First-principles data

## rubidium copper sulfide (RbCu5S3) (Pmma)
r2SCAN results
cell volume (Z = 2): 324.4 Å³

## barium calcium oxide (BaCaO2) (P4/mmm)
PBEsol results
unit-cell volume: 71.26 Å³
number of formula units Z: 1
volume per atom: 17.82 Å³

## indium nitride (In2N) (P6_3mc)
PBEsol results
unit cell volume: 102.2 Å³
number of atoms in the cell: 6
volume per atom: 17.03 Å³

## Ag2HgI4 (silver mercury iodide) (P-42m)
WC results
unit cell volume (7 atoms): 255.6 Å³
volume per atom: 36.52 Å³

## Co3GeO4 (I-42m)
SevenNet-0 (machine-learned potential) results
conventional cell volume (16 atoms): 197.5 Å³
volume per atom: 12.34 Å³

## Li4MgP2 (R3m)
HSE06 results
volume of the unit cell (hexagonal axes, 21 atoms): 314.8 Å³

## V3Mn2Fe (P4/mmm)
r2SCAN results
remark: doubtful
cell volume V: 79.57 Å³
number of atoms in the cell: 6

## barium nickel indium oxide (BaNiInO4) (P2_1/c)
r2SCAN+U results
unit-cell volume: 357.8 Å³
number of formula units Z: 4

## KPb2Cl5 (potassium lead chloride) (P2_1/c)
vdW-DF-cx results
remark: it relaxed far from the starting structure
unit cell volume: 861.8 Å³
number of formula units Z: 4
volume per atom: 26.93 Å³

## C4Cl3CoO4Ge (R3)
r2SCAN+rVV10+SOC results
unit cell volume (hexagonal axes): 728.7 Å³
number of atoms in the cell: 39

## barium gallium nitride (Ba3Ga3N5) (C2/c)
r2SCAN+rVV10 results
unit cell volume (Z = 8): 1513 Å³

## holmium copper germanide (Ho3Cu4Ge4) (Immm)
r2SCAN results
volume of the unit cell: 378.2 Å³
number of atoms in the cell: 22

## PbFCl (P6_3/mmc)
r2SCAN results
unit cell volume (Z = 2): 126.5 Å³
volume per atom: 21.08 Å³

## intermetallic Sc4PdZnGa2 (R-3m)
SevenNet-0 (machine-learned potential) results
cell volume V (hexagonal axes, 24 atoms): 452.2 Å³
volume per atom: 18.84 Å³

## intermetallic CoAg2Al2 (R3m)
EAM (force field) results
volume of the unit cell (hexagonal axes, 15 atoms): 234.7 Å³

## magnesium tantalum sulfide (MgTa2S4) (Pnnm)
PBEsol results
volume of the conventional unit cell: 245.4 Å³
number of formula units Z: 2

## B1 zinc telluride
LDA results
unit cell volume (Z = 4): 178.6 Å³

## intermetallic CuAl3 (P4/mmm)
MACE-MPA-0 (machine-learned potential) results
unit cell volume (Z = 1): 60.24 Å³

## strontium lanthanum antimonide (Sr2La2Sb3) (I2_13)
r2SCAN results
volume of the unit cell (28 atoms): 962.6 Å³

## CaCu5-type LaCo5
PBEsol results
cell volume V (Z = 1): 82.56 Å³

## Rb3ClBr2 (P-3m1)
PBEsol results
cell volume: 229.9 Å³
number of formula units Z: 1

## TlRa2LaCu2O7 (Pmm2)
r2SCAN+U results
unit cell volume: 204.1 Å³
number of atoms in the cell: 13

## silver copper fluoride (Ag4CuF7) (P-1)
r2SCAN+U results
cell volume (24 atoms): 331.4 Å³

## Ge2Sn2STe3 (Pmmm)
AM05 results
unit cell volume: 214.3 Å³
number of atoms in the cell: 8
volume per atom: 26.79 Å³